Calculated properties

trigonal Na2ZrF6 (P312); r2SCAN0; unit cell volume: 130.0 Å³; number of atoms in the cell: 9
cubic BaRh4As12 (Im-3); DFT (r2SCAN); unit cell volume: 641.9 Å³; number of formula units Z: 2
cubic NaIn5S8 (F-43m); DFT (r2SCAN); unit cell volume: 1318 Å³; number of atoms in the cell: 56; volume per atom: 23.54 Å³
monoclinic Co2GeSi (P21/m); optB86b-vdW; unit cell volume: 98.82 Å³; number of formula units Z: 2